DFT results

We ran r2SCAN+rVV10 on C3H4N3ORbS3 (space group P-1) and found that its electrons per atom (filled shells, Rb 4p) is 6.0, its band centre from the valence band top (filled shells, Rb 4p) is -9.57 eV, its electrons per atom (filled shells, C 2p) is 2.1, its band centre from the valence band top (filled shells, C 2p) is -6.59 eV, its electrons per atom (filled shells, O 2p) is 5.0 and its band centre from the valence band top (filled shells, O 2p) is -4.61 eV.
We ran r²SCAN on Ba3 Ga2 Ge3 (space group Cmcm) and found that its electrons per atom (filled shells, Ge 4s) is 1.5, its band centre from the Fermi level (filled shells, Ge 4s) is -8.11 eV, its electrons per atom (filled shells, Ge 4p) is 3.4 and its band centre from the Fermi level (filled shells, Ge 4p) is -2.21 eV.
When K2 Pu1 Te6 Th2 (space group C2/m) is calculated with r2SCAN+rVV10, the electrons per atom (filled shells, K 3p) is 6.0, the band centre from the Fermi level (filled shells, K 3p) is -15.29 eV, the electrons per atom (filled shells, Th 6d) is 2.4, the electrons per atom (filled shells, Th 5f) is 0.6, the band centre from the Fermi level (filled shells, Th 5f) is -2.62 eV and the electrons per atom (filled shells, Pu 6d) is 1.8.
When Ag3 Au2 Ga1 (space group Pmm2) is calculated with r²SCAN, the electrons per atom (filled shells, Ga 4p) is 2.4 and the band centre from the Fermi level (filled shells, Ga 4p) is -3.99 eV.